Calculated properties

Q: What does LDA (VWN) give for CaGa2Pd4Y (P-6m2)?
A: The density of states within about 0.2 eV of the Fermi level is 0.500 states/eV per atom.

Q: What does r2SCAN+SOC give for electrons in SrCuSF (P4/nmm)?
A: The highest power factor over relaxation time (300 K) is 2.4 ×10¹⁰ W/(m K² s), the highest power factor over relaxation time (600 K) is 6.5 ×10¹⁰ W/(m K² s) and the highest power factor over relaxation time (900 K) is 11 ×10¹⁰ W/(m K² s).

Q: What does r2SCAN give for the (021) surface of Ac2O3 (Cmcm)?
A: The surface energy is 0.69 J/m2.

Task: estimate the r2SCAN result for CuPbSe3Y (Cmcm).
Answer: quadrupole coupling size (Cu) 6.23 MHz and highest NQR line (Cu) 3.25 MHz

Task: estimate the r2SCAN result for silicon (110) contacted by molybdenum disilicide, with As segregated at the interface.
Answer: interface energy 1.62 J/m²

Task: estimate the r2SCAN with HSE06 band edges result for a Se_Sb center in half-Heusler NiSbSc (F-43m) (in the growth regime where the defect forms most readily).
Answer: formation energy with Fermi level in mid gap 1.21 eV

Q: What does r2SCAN give for Ga8InRu3Y3 (Pm-3m)?
A: The electrons per atom (filled shells, Y 4d) is 2.3, the band centre from the Fermi level (filled shells, Y 4d) is -2.60 eV, the electrons per atom (filled shells, Ru 4d) is 7.4, the band centre from the Fermi level (filled shells, Ru 4d) is -2.03 eV, the electrons per atom (filled shells, In 5s) is 1.1 and the band centre from the Fermi level (filled shells, In 5s) is -5.29 eV.

Q: What does r2SCAN give for K4O5U (P-1)?
A: The nearest neighbours (U–O) is 2.03 Å and the nearest neighbours (K–O) is 2.62 Å.